Computed values

formula  space group  theory  result
Pt5Al  P4/mmm  MEAM (force field)  unit-cell volume 88.88 Å³; number of atoms in the cell 6; volume per atom 14.81 Å³
LaMn6Sn2Ge4  P6/mmm  r2SCAN  volume of the conventional unit cell (13 atoms) 235.6 Å³
CuPS2  R3m  MACE-MPA-0 (machine-learned potential)  unit cell volume (hexagonal axes) 230.3 Å³; number of formula units Z 3
SnTe3  P4/nmm  r2SCAN  cell volume 259.8 Å³; number of formula units Z 2
HfZrO4  P-4m2  PBEsol  volume of the unit cell (6 atoms) 65.93 Å³; volume per atom 10.99 Å³
KCa4Y3ZrSb3Se4Cl  P4/nmm  LDA  unit cell volume (34 atoms) 872.1 Å³; volume per atom 25.65 Å³
Hf5Sn3S  P63/mcm  r2SCAN  unit cell volume (Z = 2) 365.4 Å³
Li2ZnGe  F-43m  r2SCAN+rVV10  conventional cell volume (Z = 4) 224.3 Å³
MgIr8  I4/mmm  r2SCAN  volume of the unit cell (Z = 2) 260.0 Å³; volume per atom 14.45 Å³
MgBe2S3  Cc  PET-OMat-S (machine-learned potential)  cell volume (24 atoms) 408.2 Å³
CuMgMo2N2  P63/mmc  r2SCAN  unit cell volume (Z = 2) 135.5 Å³
ordered SrZr0.5Ti0.5O3  Fm-3m  PBEsol  cell volume V 516.6 Å³; number of atoms in the cell 40